{"formula": "InGe", "sg": "F-43m", "xc": "SevenNet-0 (machine-learned potential)", "unit-cell volume [Å³]": 242.1, "number of formula units Z": 4, "volume per atom [Å³]": 30.26}
{"formula": "GaAlMn2LaB", "sg": "P4mm", "xc": "PBEsol", "unit cell volume (6 atoms) [Å³]": 91.78}
{"formula": "AgInSe2 (silver indium diselenide)", "sg": "Pna2_1", "xc": "r²SCAN+rVV10", "cell volume (Z = 4) [Å³]": 442.1, "volume per atom [Å³]": 27.63}
{"formula": "MgCu2O4", "sg": "P2/m", "xc": "r²SCAN", "volume of the conventional unit cell [Å³]": 69.93, "number of atoms in the cell": 7}
{"formula": "Sn3Ba", "sg": "Pm-3m", "xc": "r²SCAN", "unit cell volume (4 atoms) [Å³]": 122.6}
{"formula": "BaGe2I6", "sg": "R-3m", "xc": "rVV10", "unit cell volume (hexagonal axes) [Å³]": 1096, "number of formula units Z": 3}
{"formula": "LuOs3B2", "sg": "P6/mmm", "xc": "PET-MAD-S 1.6 (machine-learned potential)", "unit-cell volume (Z = 1) [Å³]": 78.44}
{"formula": "Nb2BeGe", "sg": "P21/m", "xc": "r²SCAN", "unit cell volume (Z = 2) [Å³]": 117.7}
{"formula": "delta-Al3Pd2", "xc": "EAM (force field)", "unit-cell volume (Z = 1) [Å³]": 88.49, "volume per atom [Å³]": 17.70}
{"formula": "beta-Si3N4", "sg": "P63/m", "xc": "revPBE+D3", "unit cell volume [Å³]": 148.4, "number of atoms in the cell": 14}
{"formula": "BiPd6Gd", "sg": "Fm-3m", "xc": "PBE", "cell volume V (Z = 4) [Å³]": 567.4}
{"formula": "AlB7N8", "sg": "Cm", "xc": "PBE+D3(BJ)", "unit-cell volume [Å³]": 304.7, "number of formula units Z": 2}
{"formula": "ordered Zr0.5Ti0.5N", "sg": "R-3m", "xc": "PBE", "unit cell volume (hexagonal axes) [Å³]": 130.4, "number of atoms in the cell": 12}
{"formula": "WMoGe2Si2", "sg": "C2/m", "xc": "HISS", "unit cell volume [Å³]": 166.6, "number of formula units Z": 2}
{"formula": "Y5Bi4Se", "sg": "I4/m", "xc": "SevenNet-l3i5 (machine-learned potential)", "unit cell volume [Å³]": 608.1, "number of formula units Z": 2}
{"formula": "LuAcS3", "sg": "Cmcm", "xc": "r²SCAN", "unit cell volume [Å³]": 495.8, "number of formula units Z": 4}